{"compound": "Ta3ZrW2", "space_group": "P4/mmm", "method": "DFT-LDA", "unit cell volume [Å³]": 103.4, "number of atoms in the cell": 6}
{"compound": "Pd2AgH2", "space_group": "P-3m1", "method": "r2SCAN meta-GGA", "unit cell volume [Å³]": 55.40, "number of atoms in the cell": 5}
{"compound": "AuTl2", "space_group": "I4/mcm", "method": "r2SCAN meta-GGA", "unit cell volume (Z = 4) [Å³]": 307.1}
{"compound": "2H-SiC", "method": "DFT (PBEsol)", "unit cell volume (Z = 2) [Å³]": 41.65, "volume per atom [Å³]": 10.41}
{"compound": "BaSr3Au8Al4Sn4", "space_group": "I4mm", "method": "DFT (PBEsol)", "unit cell volume [Å³]": 915.7, "number of formula units Z": 2}
{"compound": "Hg2SeTe", "space_group": "R3m", "method": "rVV10", "unit cell volume (hexagonal axes, 12 atoms) [Å³]": 334.3, "volume per atom [Å³]": 27.86}
{"compound": "Ba2Au6Tl3In3", "space_group": "Pm", "method": "DFT (PBEsol)", "unit cell volume [Å³]": 342.1, "number of formula units Z": 1, "volume per atom [Å³]": 24.43}
{"compound": "TaMoCo", "space_group": "I4mm", "method": "EAM (force field)", "remark": "doubtful: it relaxed to a cell whose proportions differ from the given one's by over 8%", "unit cell volume (Z = 2) [Å³]": 89.82}